First-principles data

| Formula | Symmetry | Functional | Calculated band gap [eV] |
|---|---|---|---|
| HgPbS2 | P-4m2, No. 115 | GLLB-SC | 1.3 |